First-principles data

MgZnS2 [P-4m2] by evGW0@PBEsol => calculated band-gap energy 4.22 eV
NaCl-type CeO by DFT-HSE06 => DOS within ~0.2 eV of EF 0.370 states/eV per atom, average vF 2.786 10⁵ m/s